tetragonal Al2TeS2 in I41md by r2SCAN+rVV10 → rms vibrational amplitude of aluminum in the c direction at 298 K 0.105 Å, rms displacement of Al perpendicular to c at 298 K 0.105 Å, rms vibrational amplitude of tellurium in the c direction at 298 K 0.111 Å, rms displacement of Te perpendicular to c at 298 K 0.131 Å, rms vibrational amplitude of sulfur in the c direction at 298 K 0.102 Å, rms displacement of S perpendicular to c at 298 K 0.103 Å
hexagonal CaZnSn in P63/mmc by r2SCAN+SOC (remark: The undoped crystal's own electrons and holes change the coefficient by 10 μV/K or more up to 10²⁰ per cm³ at 300 K, up to 10²⁰ at 600 K and up to 10²⁰ at 900 K, and the second set's often at heavier doping and lower temperature too. Those values, of which some even have their sign reversed, hang on the overlap, and on giving electrons and holes the same relaxation time. r2SCAN can close a real gap. HSE06 gives these bands no gap) → thermoelectric power of the undoped crystal at 300 K -32 μV/K, thermoelectric power of the undoped crystal at 600 K -52 μV/K, thermoelectric power of the undoped crystal at 900 K -57 μV/K
monoclinic NbNiSe3 in P21/m by r2SCAN+rVV10 (remark: metallic, and in good metals electrons carry most of the heat) → B/G 1.65, longitudinal sound velocity 3.34 km s⁻¹, transverse speed of sound 1.93 km s⁻¹, average sound velocity 2.15 km s⁻¹, Debye temp. 230 K, κ_ph,min 0.52 W m-1 K-1
hexagonal MoGa5 in P6322 by r2SCAN meta-GGA → unscreened free-electron (Drude) plasma energy 3.86 eV, minimum unscreened plasma energy over polarizations 2.84 eV, lowest plasmon energy 15.32 eV, solar absorptance α_s (opaque) 41 %, visible light transmission (VLT) through a 10 nm film 12 %, energy width ΔE of the hyperbolic window 0.01 eV